Calculated properties

## Na3Pb2NpSe6 (space group C2/m)
r2SCAN+rVV10 results
average net Bader charge per Na atom: 0.86 e
average net Bader charge per Pb atom: 0.97 e
average net Bader charge per Np atom: 1.90 e
average net Bader charge per Se atom: -1.07 e

## LiLa2NbO6 (space group P21/c)
r2SCAN results
average net Bader charge per Li atom: 0.91 e
average net Bader charge per La atom: 2.16 e
average net Bader charge per Nb atom: 2.80 e
average net Bader charge per O atom: -1.34 e

## C8H20Ga2O2 (space group P-1)
r2SCAN+rVV10 results
average net Bader charge per Ga atom: 1.45 e
average net Bader charge per H atom: 0.02 e
average net Bader charge per C atom: -0.13 e
average net Bader charge per O atom: -1.13 e

## Nb13In3 (space group Amm2)
r2SCAN results
average net Bader charge per Nb atom: 0.14 e
average net Bader charge per In atom: -0.59 e

## Ag2SbPS4 (space group Cm)
r2SCAN results
average net Bader charge per Ag atom: 0.41 e
average net Bader charge per Sb atom: 1.25 e
average net Bader charge per P atom: 0.92 e
average net Bader charge per S atom: -0.75 e

## ordered Sn0.2Ge0.8Te (space group Immm)
r2SCAN+rVV10 results
average net Bader charge per Sn atom: 0.68 e
average net Bader charge per Ge atom: 0.43 e
average net Bader charge per Te atom: -0.48 e

## Y2NiRh3Ga4 (space group P-4m2)
r2SCAN results
average net Bader charge per Y atom: 1.80 e
average net Bader charge per Ni atom: -0.42 e
average net Bader charge per Rh atom: -1.23 e
average net Bader charge per Ga atom: 0.13 e

## ZrVMn (space group Amm2)
r2SCAN results
average net Bader charge per Zr atom: 1.10 e
average net Bader charge per V atom: -0.23 e
average net Bader charge per Mn atom: -0.87 e

## ZrSiP2 (space group Pm)
r2SCAN results
average net Bader charge per Zr atom: 1.77 e
average net Bader charge per Si atom: 1.11 e
average net Bader charge per P atom: -1.44 e

## Ag6HgF12 (space group R-3)
r2SCAN results
average net Bader charge per Ag atom: 1.12 e
average net Bader charge per Hg atom: 1.37 e
average net Bader charge per F atom: -0.68 e

## Rb9Au3O2 (space group P-3m1)
r2SCAN results
average net Bader charge per Rb atom: 0.70 e
average net Bader charge per Au atom: -1.10 e
average net Bader charge per O atom: -1.48 e

## Y3NiRh2 (space group P-3m1)
r2SCAN results
average net Bader charge per Y atom: 1.58 e
average net Bader charge per Ni atom: -1.22 e
average net Bader charge per Rh atom: -1.76 e